Task: estimate the r²SCAN+rVV10 shifted to the HSE06 gap result for SbH4PO4F6 (C2/c, No. 15).
Answer: principal refractive index at 589 nm (40° from a) 1.46, refractive index n_b at 589 nm 1.47 and index of refraction at 589 nm for light polarized 45° from the c-axis 1.47

Task: estimate the r²SCAN shifted to the HSE06 gap result for Np2PON (P3m1).
Answer: ordinary refractive index at 589 nm 4.14 and n_c(589 nm) 4.12

Task: estimate the r²SCAN shifted to the HSE06 gap result for PuAc3Cs3O8 (R-3m, No. 166).
Answer: ordinary refractive index at 589 nm 1.86 and n_c(589 nm) 1.77

Task: estimate the r²SCAN shifted to the HSE06 gap result for BiLaLiH (P4/nmm, No. 129).
Answer: ordinary refractive index at 589 nm 4.30 and n_c(589 nm) 4.02

Q: What does r²SCAN shifted to the HSE06 gap give for Np2PaNaO8 (C2, No. 5)?
A: The refractive index n_b at 589 nm is 2.10, the principal refractive index at 589 nm (59° from a) is 2.21 and the index of refraction at 589 nm for light polarized 28° from the c-axis is 2.46.

Q: What does r²SCAN+U shifted to the HSE06 gap give for V4O3F9 (P1, No. 1)?
A: The principal refractive index at 589 nm (33° from a) is 1.95, the refractive index at 589 nm in a direction 49° from the b axis is 2.01 and the refractive index at 589 nm in a direction 41° from the b axis is 2.27.

Task: estimate the r²SCAN shifted to the HSE06 gap result for SrNbAsO6 (P312).
Answer: ordinary refractive index at 589 nm 2.03 and n_c(589 nm) 1.88

Task: estimate the r²SCAN shifted to the HSE06 gap with spin–orbit coupling result for Sr5Te4Se (I4/mmm, No. 139).
Answer: ordinary refractive index at 589 nm 2.47 and n_c(589 nm) 2.46

Q: What does r²SCAN shifted to the HSE06 gap give for SnNa4O3 (Cc, No. 9)?
A: The principal refractive index at 589 nm (35° from a) is 2.00, the refractive index n_b at 589 nm is 2.02 and the index of refraction at 589 nm for light polarized 55° from the c-axis is 2.10.

Task: estimate the r²SCAN shifted to the HSE06 gap result for NaH2AsO4·H2O (P212121, No. 19).
Answer: n_a(589 nm) 1.56, refractive index n_b at 589 nm 1.58 and n_c(589 nm) 1.58
Experiment gives NaH2AsO4(H2O) (phase not stated) a refractive index of 1.5535 (at 589 nm, anisotropic crystal) and a refractive index of 1.5535 (single listed value).

Q: What does r²SCAN+rVV10 shifted to the HSE06 gap give for C7H6O2S5 (P21, No. 4)?
A: The index of refraction at 589 nm for light polarized 35° from the c-axis is 2.08, the refractive index n_b at 589 nm is 2.15 and the principal refractive index at 589 nm (37° from a) is 2.22.

Task: estimate the r²SCAN+rVV10 shifted to the HSE06 gap result for C22H24O4S2 (P-1, No. 2).
Answer: refractive index at 589 nm in a direction 25° from the b axis 1.66, principal refractive index at 589 nm (37° from a) 1.83 and index of refraction at 589 nm for light polarized 43° from the c-axis 1.94